[hybrid DFT (HSE06)] (130)-oriented CaCuLaSSe₂ surface (space group No. 63), outermost layer Cu, subsurface CaS, from the bulk band edges: E_vac − E_CBM = 2.92 eV
[HISS+SOC] (010)-oriented CdHg₂S₃ surface (space group No. 9), 18.6 Å film: E_vac − E_CBM = 4.75 eV
[DFT (LDA)] (001)-oriented AgGaOS surface (space group No. 14), 11.6 Å film: E_vac − E_CBM = 4.85 eV
[hybrid DFT (HSE06)] (1-11)-oriented C₂₀H₂₄N₂O₁₄Rb₂ surface (space group No. 2), outermost layer H (out of HO₂), subsurface O (out of HO), half a plane of H, HO, H (out of HO), 2 O (out of HO₂) and H, from the bulk band edges: E_vac − E_CBM = 3.97 eV
[DFT (r2SCAN)] Ba5Ru2O9(O2) (space group C2/c), (001) surface, ending in half a plane of O over Ba and O, from the bulk band edges: E_vac − E_CBM = 1.54 eV
[DFT (LDA)] (010)-oriented AlAsGaSb surface (space group No. 25), 10.5 Å film: E_vac − E_CBM = 4.47 eV
[hybrid DFT (HSE06)] (100)-oriented aeschynite-type CrO₆WY surface, outermost layer half a plane of O, subsurface half a plane of O, WO, Cr, O, Y, 2 O, 2 O, Y, O, Cr, WO, 2 O, 2 O and WO, from the bulk band edges: E_vac − E_CBM = 4.86 eV
[r²SCAN+U] Co2(OH)3Cl (space group C2/m), (110) surface, ending in half a plane of Co over H, from the bulk band edges: E_vac − E_CBM = 3.42 eV
[DFT (r2SCAN)] (111)-oriented MgO₃V surface (space group No. 63), outermost layer O, subsurface O and MgV, from the bulk band edges: E_vac − E_CBM = 2.63 eV
[hybrid DFT (HSE06)] (001)-oriented BiO₆VZn₂ surface (space group No. 2), outermost layer O (out of VO₂), subsurface VO (out of VO₂) and O, from the bulk band edges: E_vac − E_CBM = 4.40 eV
[HSEsol] Cs4TeHI (space group I4mm), (100) surface, 11.3 Å film: E_vac − E_CBM = 0.99 eV
[DFT (r2SCAN)] (001)-oriented O₈SnZr₃ surface (space group No. 121), outermost layer 2 O, subsurface 2 Zr, from the bulk band edges: E_vac − E_CBM = 3.63 eV
[hybrid DFT (HSE06)] (001)-oriented GaH₂K surface (space group No. 63), 18.0 Å film: E_vac − E_CBM = 2.68 eV
[DFT (PBEsol)] (100)-oriented AgAlSe₄Zn₂ surface (space group No. 121), 5.8 Å film: E_vac − E_CBM = 4.29 eV
[hybrid DFT (HSE06)] (10-1)-oriented AsSbSnSr₂ surface (space group No. 11), outermost layer As, subsurface Sr, from the bulk band edges: E_vac − E_CBM = 3.01 eV
[mTASK] (11-20)-oriented AuH₂Li surface (space group No. 166), 7.8 Å film: E_vac − E_CBM = 2.29 eV